Within r2SCAN, K3MnH5 (I4/mcm) (remark: without LO-TO splitting) is found to have a highest zone-center phonon frequency of 1434 cm⁻¹. CoGe2Pd3 (P3m1) was studied in PET-OMat-S (machine-learned potential) (remark: without LO-TO splitting), where its highest zone-center phonon frequency equals 253 cm⁻¹. Ag2Ga2S3Se (C2) was studied in r2SCAN (remark: without LO-TO splitting), where its highest zone-center phonon frequency equals 353 cm⁻¹. K2NiF4-type Ca2GeO4 (I4/mmm) was studied in r2SCAN (remark: without LO-TO splitting), where its highest zone-center phonon frequency equals 728 cm⁻¹. Within r2SCAN, AuCuS2Se2 (P21/m) (remark: without LO-TO splitting) is found to have a highest zone-center phonon frequency of 364 cm⁻¹. Within r2SCAN, Ge(SO3)2 (P21/c) (remark: without LO-TO splitting) is found to have a highest zone-center phonon frequency of 1003 cm⁻¹. Within r2SCAN, BaCl3S3Sr2Tl3 (Cm) ((001)-plane biaxial strain: +2%) (remark: without LO-TO splitting) is found to have a highest zone-center phonon frequency of 212 cm⁻¹. Within r2SCANh, Ba5O10Ta2 (Cmc21) (remark: without LO-TO splitting) is found to have a highest zone-center phonon frequency of 816 cm⁻¹.